Computed values

AgCuCdGeSe4 in I-4 by PET-OMAD-S+D3(BJ) (machine-learned potential) → cell volume (16 atoms) 372.0 Å³
O3 Ti1 Zr1 in C2, monoclinic by r2SCAN+U → unit cell volume (20 atoms) 242.6 Å³
Er1 Mn2 O5 in Pbam, orthorhombic by r2SCAN+U → unit cell volume (32 atoms) 344.0 Å³, volume per atom 10.75 Å³
As12 Nd11 Se11 in Pm, monoclinic by r2SCAN+rVV10 → cell volume V 815.7 Å³, number of formula units Z 1
L12 Cu3Al by DFT (r2SCAN) → unit cell volume (4 atoms) 48.32 Å³, volume per atom 12.08 Å³
F2 Hf1 O2 Sr1 in R3m, rhombohedral by SevenNet-l3i5 (machine-learned potential) → cell volume (hexagonal axes, Z = 3) 244.0 Å³, volume per atom 13.56 Å³
Al2 As1 B2 P3 in Amm2, orthorhombic by DFT-PBE → conventional cell volume 265.8 Å³, number of formula units Z 2
O3 Sc1 V1 in R-3, rhombohedral by DFT (r2SCAN) → unit cell volume (hexagonal axes, Z = 6) 326.1 Å³
ordered In0.5Ga0.5P0.625As0.375 in Cm, monoclinic by PBE+D3(BJ) → unit cell volume (32 atoms) 773.6 Å³
LiLuO2 in I41/amd by DFT (r2SCAN) → cell volume V (Z = 4) 189.3 Å³
Cu2 Nd4 O7 in C2/m, monoclinic by DFT (r2SCAN) → unit cell volume (26 atoms) 385.1 Å³
CuAlW2O8 in C2/c by PET-MAD-S 1.6 (machine-learned potential) → volume of the unit cell 499.6 Å³, number of atoms in the cell 48, volume per atom 10.41 Å³
ordered Mg0.2Hg0.8Se0.4Te0.6 in R3m, rhombohedral by MACE-MPA-0 (machine-learned potential) → volume of the unit cell (hexagonal axes) 1028 Å³, number of atoms in the cell 30
WO3 in P4/nmm by DFT (r2SCAN) → unit cell volume (Z = 2) 112.1 Å³
Cd1 Co2 O3 in P3m1, trigonal by r2SCAN+rVV10 (remark: not the ground state) → volume of the conventional unit cell 77.62 Å³, number of formula units Z 1, volume per atom 12.94 Å³
Ge1 O8 Si1 Sn2 in C2/m, monoclinic by DFT-PBE → unit cell volume 256.0 Å³, number of formula units Z 2